First-principles data

orthorhombic EuPdGa3 (Cmcm); DFT-r2SCAN; net spin moment: 0.00 μB per atom
tetragonal YCo2Al2 (I4/mmm); DFT-r2SCAN; mass density: 5.36 g/cc
hexagonal iron germanide (P6/mmm), [11-20] axis strained uniaxially by +1.6%; DFT-r2SCAN (remark: doubtful); E_strained − E_unstrained: 2.365 meV/atom; σ_uniaxial (tensile > 0): 3.141 GPa
tetragonal LuAlH4F2 (I4/mmm); DFT-r2SCAN; calculated energy gap: 3.06 eV
SrLaMg2 (P4/mmm); DFT-r2SCAN; real part of the relative permittivity at 633 nm: -5.9; imaginary relative permittivity (2nk) at 633 nm: 14
Fe5Pt5Pd2 (C2/m), (100) surface, 18.1 Å film; DFT-PBEsol; work function: 4.88 eV
monoclinic Ca7NbSi4O17F (Pc), missing F atom (V_F); r2SCAN with HSE06 band edges; emission FWHM at 300 K for hole capture in charge state 0: 0.68 eV
cubic CoAl2 (Fm-3m); r2SCAN+rVV10; average volume per atom: 14.7 Å³ per atom
monoclinic Cu2CdGeTeS3 (Cm); DFT-r2SCAN; E above hull: 41 meV/atom; E_coh per atom: 3.40 eV/atom; mass density: 5.11 g/cc; SOC-corrected formation energy: -0.414 eV/atom
monoclinic Nb6C2ON3 (Cm), +2.4% biaxial strain in (001), no Poisson relaxation; DFT-PBEsol (remark: without LO-TO splitting); top zone-centre optical mode: 675 cm^-1
delafossite YCuO2 (R-3m); MACE-MPA-0 (machine-learned potential); average volume per atom: 15.9 Å³ per atom
tetragonal TiRuCu (I4mm); DFT-PBEsol; average volume per atom: 13.6 Å³ per atom
rhombohedral CdAlSbS (R3m), O substituting for Sb (O_Sb); r2SCAN+rVV10 with HSE06 band edges; ZPL position for hole capture by a center of charge -1: 0.75 eV; crossing-point barrier for nonradiative multiphonon hole capture by the center in charge state -1: 0.01 eV
a-IGTO (In:Sn:Ga = 41:35:24); r2SCAN+rVV10 (remark: a learned potential made the glass); ρ: 6.460 g/cc; Young's modulus E: 118.767 GPa; average cation coordination number: 5.509; avg. bond length: 2.071 angstrom; formation energy: -1.822 eV/atom
hexagonal YCuSi (P6_3/mmc); DFT-r2SCAN; free-carrier plasma frequency: 2.85 eV; RMS Fermi velocity: 3.62 ×10⁵ m/s; ρλ: 27.0 ×10⁻¹⁶ Ω m²; lowest plasma frequency ω_p: 2.12 eV; maximum Drude plasma frequency: 3.16 eV; resistivity scaling figure of merit ρλ for the best axis: 24.6 ×10⁻¹⁶ Ω m²
YNi3Zn2 (Cmmm); DFT-r2SCAN; interband contribution to ε_2 at 3 eV: 9.4; interband contribution to ε_2 at 5 eV: 5.2
CoPtB2 (Amm2), on the lattice of CoNiB2; DFT-r2SCAN; near-Fermi-level density of states (DOS, window half-width ≈ 0.2 eV): 0.328 states/eV per atom; mean Fermi velocity ⟨v_F⟩: 5.251 10⁵ m/s
orthorhombic Cu2ZnSiSe2S2 (Fmm2); GW (G0W0@r2SCAN); spectral weight of the quasiparticle peak at the VBM: 0.72; Z factor at the conduction band edge: 0.79
monoclinic K2NaNpF6 (P2_1/c); r2SCAN+U; formation energy: -3.39 eV/atom
γ-copper(II) molybdate (P-1); r2SCAN+U; mass density: 4.84 g/cc; energy relative to competing phases: 17 meV/atom
tetragonal CsBe4P3 (P4/mmm), [100] axis strained uniaxially by -1%; DFT-r2SCAN (remark: doubtful); ⟨ε_∞⟩: 7.354; long-wavelength index of refraction (isotropic average): 2.712
ilmenite CoMnO3 (01-12) surface, top layer O, then O and Co, from the bulk band edges; r2SCAN+U; E_vac − E_VBM: 6.11 eV
monoclinic Mg2Au2Ga3 (C2/m); DFT-r2SCAN; K_0: 83 GPa
rock-salt LaO (Fm-3m), -1.5% biaxial strain in the (001) plane; LAK; near-Fermi-level density of states (DOS, window half-width ≈ 0.2 eV): 0.504 states/eV per atom; mean Fermi velocity ⟨v_F⟩: 7.090 10⁵ m/s; E_strained − E_unstrained: 6.978 meV/atom; average in-plane stress (tensile positive): -4.377 GPa
orthorhombic BaHo2Te4 (Pnma); r2SCAN+rVV10; average Bader charge of Ba: 1.41 e; average Bader charge of Ho: 1.79 e; average Bader charge of Te: -1.25 e
monoclinic BaGaTaO5 (C2/c); DFT-r2SCAN; E above hull: 19 meV/atom; E_coh per atom: 6.29 eV/atom; mass density: 6.72 g/cc; SOC-corrected formation energy: -2.908 eV/atom
triclinic CoMnS3 (P-1); DFT-r2SCAN; net spin moment: 0.00 μB per atom
Co4Ga3Ge (R3); DFT-r2SCAN; ρλ figure of merit along the worst transport axis: 21.5 ×10⁻¹⁶ Ω m²; current spin polarisation P: 47 %
monoclinic C12H15NO5 (P2_1); r2SCAN+rVV10 shifted to the HSE06 gap; absorption threshold for vertical transitions at α = 1 μm⁻¹: 4.11 eV; calculated absorption onset relative to the band gap: 0.60 eV; absorption threshold for vertical transitions at α = 10 μm⁻¹: 4.14 eV; direct-transition absorption coefficient α(589 nm): 0.00 per μm; η_max of an ideal 0.5 μm thick solar cell (direct transitions only): 0.4 %
orthorhombic Y2Ni3P (Fmmm); DFT-r2SCAN; V_zz at the P nucleus: 0.10 ×10²¹ V/m²; EFG asymmetry (P): 0.53
Ru4IrNiAl6 (P4mm), neutral Ru vacancy (site 4 of 4), 48-atom cell; DFT-HSE06; near-Fermi-level density of states (DOS, window half-width ≈ 0.4 eV): 0.350 states/eV per atom
La2Mg3Zn3Ge3 (P-62m); DFT-r2SCAN; d_NN(Zn–Ge): 2.59 angstrom; d_NN(Mg–Ge): 2.70 angstrom; d_NN(La–Ge): 3.23 angstrom